Task: estimate the r2SCAN result for Rh$_{2}$NiTa$_{2}$ [Cmc2$_{1}$].
Answer: Drude plasma frequency 3.16 eV, √⟨v_F²⟩ 3.69 ×10⁵ m/s, interconnect figure of merit ρλ 19.3 ×10⁻¹⁶ Ω m², ħω_p,min 2.83 eV, ω$_{p}$,max 3.31 eV and resistivity–mean free path product along the best axis 17.4 ×10⁻¹⁶ Ω m²

Task: estimate the r2SCAN result for CuPd$_{4}$Y$_{5}$ [P4/mmm].
Answer: Drude plasma frequency 5.35 eV, √⟨v_F²⟩ 6.13 ×10⁵ m/s, interconnect figure of merit ρλ 11.0 ×10⁻¹⁶ Ω m², ħω_p,min 5.22 eV, ω$_{p}$,max 5.42 eV and resistivity–mean free path product along the best axis 10.4 ×10⁻¹⁶ Ω m²

Task: estimate the r2SCAN result for U2Co3Ge [P63/mmc].
Answer: Drude plasma frequency 2.78 eV, √⟨v_F²⟩ 2.18 ×10⁵ m/s, interconnect figure of merit ρλ 16.6 ×10⁻¹⁶ Ω m², ħω_p,min 2.04 eV, ω$_{p}$,max 3.85 eV and resistivity–mean free path product along the best axis 10.6 ×10⁻¹⁶ Ω m²

Task: estimate the r2SCAN result for Ta4Rh3Pd9 [P-6m2].
Answer: Drude plasma frequency 2.54 eV, √⟨v_F²⟩ 3.77 ×10⁵ m/s, interconnect figure of merit ρλ 34.1 ×10⁻¹⁶ Ω m², ħω_p,min 2.16 eV, ω$_{p}$,max 2.71 eV and resistivity–mean free path product along the best axis 29.9 ×10⁻¹⁶ Ω m²

Task: estimate the r2SCAN result for IrSrSi [Cmce].
Answer: Drude plasma frequency 3.13 eV, √⟨v_F²⟩ 5.83 ×10⁵ m/s, interconnect figure of merit ρλ 30.3 ×10⁻¹⁶ Ω m², ħω_p,min 0.85 eV, ω$_{p}$,max 3.96 eV and resistivity–mean free path product along the best axis 19.3 ×10⁻¹⁶ Ω m²

Q: What does r2SCAN give for GaPd$_{3}$Ca$_{2}$Ge$_{4}$ [P$\bar{4}$m2]?
A: The Drude plasma frequency is 5.01 eV, the √⟨v_F²⟩ is 6.70 ×10⁵ m/s, the interconnect figure of merit ρλ is 13.6 ×10⁻¹⁶ Ω m², the ħω_p,min is 3.77 eV, the ω$_{p}$,max is 5.53 eV and the resistivity–mean free path product along the best axis is 11.4 ×10⁻¹⁶ Ω m².

Task: estimate the r²SCAN+rVV10 result for Sn$_{4}$SbTe$_{5}$ [I4/m].
Answer: Drude plasma frequency 3.89 eV, √⟨v_F²⟩ 6.32 ×10⁵ m/s, interconnect figure of merit ρλ 22.9 ×10⁻¹⁶ Ω m², ħω_p,min 3.85 eV, ω$_{p}$,max 3.91 eV and resistivity–mean free path product along the best axis 21.1 ×10⁻¹⁶ Ω m²

Q: What does r2SCAN give for Ti$_{5}$Sb$_{3}$ [Pnma]?
A: The Drude plasma frequency is 1.00 eV, the √⟨v_F²⟩ is 1.02 ×10⁵ m/s, the interconnect figure of merit ρλ is 54.7 ×10⁻¹⁶ Ω m², the ħω_p,min is 0.98 eV, the ω$_{p}$,max is 1.04 eV and the resistivity–mean free path product along the best axis is 50.1 ×10⁻¹⁶ Ω m².